Calculated properties

compound, method, remark, ε(0)
amorphous La72Al28 oxide, r2SCAN, a learned potential made the glass, 21.228